hybrid DFT (HSE06) gives a neutral F interstitial in W2Re2SSe7 (P1) (24-atom cell) a density of states within about 0.4 eV of the Fermi level of 0.219 states/eV per atom.